r2SCAN gives Ni4Pt5 (I4/mmm) a total spin moment of 5.52 μB/formula unit.

PBE gives Y3Mn3Ga (Cmcm) a net moment per formula unit of 0.00 μB.

PBEsol predicts that rhombohedral Fe2MgO6Ta (R3, no. 146) (remark: not the ground state) has a magnetic moment per formula unit of 9.0 μB.

r2SCAN gives rhombohedral CoF6Mn (R-3, no. 148) (remark: not the ground state) a magnetic moment per formula unit of 6.0 μB.

MS1 gives cubic GeMn (P2_13, no. 198) (remark: other calculations of this phase find no net moment) a net magnetic moment per formula unit of 2.38 μB.

r2SCAN gives Mg13GeO12 (P4/nmm) a total spin moment of 0.00 μB/formula unit.

r2SCAN predicts that monoclinic CoMn2Pt8 (C2/m, no. 12) has a total spin moment per formula unit of 3.11 μB.

r2SCAN gives trigonal H2K7La5O10 (P-3m1, no. 164) a magnetic moment per formula unit of 0.00 μB.

r2SCAN predicts that trigonal GaGeMo (P3_212, no. 153) has a total spin moment per formula unit of 0.00 μB.

r²SCAN+U predicts that Ba5Fe3F19 (I4/m) has a magnetic moment of 0.00 μB per formula unit.

HSE06 gives monoclinic AgF4Lu (P2_1/m, no. 11) a total magnetic moment per formula unit of 0.00 μB.

r2SCAN gives kagome Fe3Sn2 (R-3m, no. 166) a total magnetic moment of 7.33 μB per formula unit.

r2SCAN predicts that rhombohedral CsSe2Sm (R-3m, no. 166) (remark: 4f moments left out) has a total magnetic moment of 0.00 μB per formula unit.

r2SCAN predicts that hexagonal BaNaP (P-62m, no. 189) has a total magnetic moment of 0.00 μB per formula unit.

r²SCAN+rVV10 predicts that Cs2NaCuCl6 (Fm-3m) has a net magnetic moment per formula unit of 0.00 μB.

r2SCAN gives GdCu2In (Fm-3m) (remark: other calculations of this phase find no net moment) a total magnetic moment of 7.10 μB per formula unit.

r2SCAN predicts that Ca6MgHg2 (P-62m) has a net magnetic moment of 0.00 μB/formula unit.

SOGGA gives orthorhombic CrO8Sn2Ti (Immm, no. 71) (remark: another spin order may be lower) a net magnetic moment per formula unit of 2.00 μB.

r2SCAN predicts that rhombohedral CuMnZn3Zr (R3m, no. 160) (remark: another spin order may be lower) has a magnetic moment per formula unit of 2.02 μB.

r²SCAN+rVV10 predicts that rhombohedral AuK3Se2 (R-3c, no. 167) has a magnetic moment per formula unit of 0.00 μB.

TPSS gives TaVSe5 (I4mm) (remark: another spin order may be lower) a magnetic moment of 0.97 μB per formula unit.

r2SCAN gives alpha-FeP4 (P2_1/c, no. 14) a magnetic moment per formula unit of 0.00 μB.

r²SCAN+rVV10 predicts that triclinic F3GaIn5O9Tl (P1, no. 1) has a magnetic moment of 0.00 μB per formula unit.

r2SCAN predicts that monoclinic Ca4GeSb (C2/c, no. 15) has a magnetic moment per formula unit of 0.29 μB.